First-principles data

Within r2SCAN, Ba13GeO14 (P2_1/m) (gap: HSE06, wavelength: 589, thickness: 500) is found to have a calculated Kane energy at the minimum direct band gap of 3.01 eV.